{"formula": "rhombohedral Sn2Te2Se", "sg": "#166", "xc": "r²SCAN+rVV10", "volume of the unit cell (hexagonal axes, Z = 3) [Å³]": 446.7}
{"formula": "monoclinic Ag3TiF7", "sg": "#8", "xc": "DFT (LDA)", "volume of the conventional unit cell (22 atoms) [Å³]": 270.0}
{"formula": "triclinic C28H26N4O10S2", "sg": "#2", "xc": "r²SCAN+rVV10", "cell volume (70 atoms) [Å³]": 656.6}
{"formula": "hexagonal CoMoN2", "sg": "#194", "xc": "SevenNet-0 (machine-learned potential)", "unit cell volume (8 atoms) [Å³]": 78.36}
{"formula": "In3Ga5Sb8", "sg": "P3m1", "xc": "PET-OMat-S (machine-learned potential)", "volume of the unit cell [Å³]": 520.1, "number of atoms in the cell": 16, "volume per atom [Å³]": 32.51}
{"formula": "tetragonal Cs2NpO4 (dicesium neptunate)", "sg": "#139", "xc": "r²SCAN+U", "unit-cell volume [Å³]": 286.4, "number of formula units Z": 2, "volume per atom [Å³]": 20.46}
{"formula": "tetragonal Co2GaAl", "sg": "#123", "xc": "DFT-PBE", "unit cell volume [Å³]": 47.27, "number of formula units Z": 1}
{"formula": "TiTaIr2", "sg": "Pm", "xc": "optB88-vdW", "volume of the unit cell (Z = 1) [Å³]": 63.88}
{"formula": "orthorhombic Sc6FeCoAg4", "sg": "#38", "xc": "DFT (r2SCAN)", "unit-cell volume [Å³]": 437.2, "number of atoms in the cell": 24}
{"formula": "ZrNbGe2Sb2", "sg": "P4mm", "xc": "MS-PBEl", "volume of the unit cell [Å³]": 119.3, "number of atoms in the cell": 6}
{"formula": "La3GaP4", "sg": "P2/m", "xc": "r²SCAN+rVV10", "volume of the unit cell [Å³]": 417.6, "number of formula units Z": 2}
{"formula": "tetragonal Li2WS4", "sg": "#82", "xc": "DFT (r2SCAN)", "cell volume V [Å³]": 327.7, "number of atoms in the cell": 14, "volume per atom [Å³]": 23.41}
{"formula": "monoclinic MnFeIr6Al4", "sg": "#12", "xc": "DFT-PBEsol", "cell volume (24 atoms) [Å³]": 321.4, "volume per atom [Å³]": 13.39}
{"formula": "tetragonal CdGe7P2", "sg": "#119", "xc": "r²SCAN+rVV10", "cell volume V [Å³]": 451.4, "number of atoms in the cell": 20}
{"formula": "monoclinic Sc6Se5S", "sg": "#12", "xc": "DFT (r2SCAN)", "conventional cell volume (Z = 2) [Å³]": 482.2, "volume per atom [Å³]": 20.09}
{"formula": "ferruccite (sodium borofluoride)", "xc": "PET-OMat-S (machine-learned potential)", "volume of the unit cell [Å³]": 302.8, "number of atoms in the cell": 24}
{"formula": "monoclinic CoNi7Ge4Si4", "sg": "#6", "xc": "DFT-PBEsol", "cell volume [Å³]": 198.7, "number of atoms in the cell": 16}
{"formula": "Fe4CoPtNi4", "sg": "Pm", "xc": "MACE-MPA-0 (machine-learned potential)", "cell volume V [Å³]": 119.4, "number of formula units Z": 1}
{"formula": "Mg2ZrTiN4", "sg": "P2/m", "xc": "DFT-PBEsol", "unit cell volume (8 atoms) [Å³]": 84.13}
{"formula": "trigonal Rb2SiF6 (rubidium silicofluoride)", "sg": "#164", "xc": "r²SCAN+rVV10", "unit cell volume (9 atoms) [Å³]": 129.9, "volume per atom [Å³]": 14.43}
{"formula": "trigonal GaY2N3", "sg": "#156", "xc": "MACE-MPA-0 (machine-learned potential)", "unit cell volume (Z = 2) [Å³]": 195.4, "volume per atom [Å³]": 16.29}
{"formula": "La2BiTeI", "sg": "R3m", "xc": "r²SCAN+rVV10", "unit cell volume (hexagonal axes) [Å³]": 603.1, "number of atoms in the cell": 15}
{"formula": "trigonal NiMnMoO6", "sg": "#149", "xc": "r²SCAN+U", "unit cell volume (9 atoms) [Å³]": 92.43}
{"formula": "trigonal MgPbZnSe3", "sg": "#156", "xc": "DFT (r2SCAN)", "unit cell volume (6 atoms) [Å³]": 171.5, "volume per atom [Å³]": 28.59}